First-principles data

Crystal, Space group, Functional, Remark, Magnetic moment per formula unit [μB]
Ti3Cu2Zn, P4/mmm, AM05, other calculations of this phase find no net moment, 1.43